Calculated properties

BaPt2Al2 in P4/nmm by DFT-PBEsol => E_f -0.87 eV per atom
uranium oxysulfide in P4/nmm by DFT-r2SCAN => E_f -2.80 eV per atom
LaPb2 in I41/amd by DFT-r2SCAN => E_f -0.66 eV per atom; vs expt.: LaPb2 (phase not stated): formation enthalpy -180.8 kJ/mol (direct isoperibol calorimetry)
KLiUF8 in I-4 by DFT-HSE06 => E_f -3.30 eV per atom
BaSn in Pm-3m by r2SCAN+rVV10 => E_f -0.65 eV per atom
Cs2InF5 in Cmmm by DFT-r2SCAN => E_f -2.95 eV per atom
Mn5NiGa3 in C2/m by DFT-PBE => E_f -0.09 eV per atom
BaMgIn3 in I-4m2 by DFT-PBEsol => E_f -0.40 eV per atom
MgZn2(CO3)3 in C2/c by r2SCAN+rVV10 => E_f -1.84 eV per atom
HgBF4 in P3m1 by DFT-r2SCAN => E_f -2.49 eV per atom
Ba2Sn2TeS3 in Pc by DFT-r2SCAN => E_f -1.41 eV per atom
LuBiPoSe2 in R3m by optB86b-vdW => E_f -1.00 eV per atom